Simulation summary

| compound | symmetry | system | functional | result |
|---|---|---|---|---|
| Ru$_{2}$Al$_{3}$ | I4/mmm, No. 139 | under uniaxial strain of +1.5% in the [100] direction | DFT (PBEsol) | energy relative to the unstrained structure 2.534 meV per atom; tension-positive uniaxial stress 3.988 GPa |
| MoWSi$_{4}$ | P4/nmm, No. 129 | +2% (001) biaxial strain, out-of-plane dimension fixed | SevenNet-l3i5 (machine-learned potential) | energy relative to the unstrained structure 16.32 meV per atom; average of the two in-plane principal stresses (tension taken as positive) 9.149 GPa |